With HSE06+D3(BJ), we obtain for SnInBiSe (space group P3m1) a theoretical band gap of 0.3 eV.
Calculations on cubic Fe5Al3 (space group Im-3m) with LDA yield a theoretical band gap of 0.0 eV.
Calculations on orthorhombic Ho(SeO3)Cl (space group Pnma) with HSE06 (remark: 4f levels left out) yield a theoretical band gap of 6.0 eV.
Calculations on Cs3TaSeTe3 (space group R3m) with HSE06 yield a theoretical band gap of 2.4 eV.